Compound, Space group, Method, Enthalpy of formation [eV atom⁻¹]
MgRh4Zn3, R-3m, r2SCAN meta-GGA, -0.4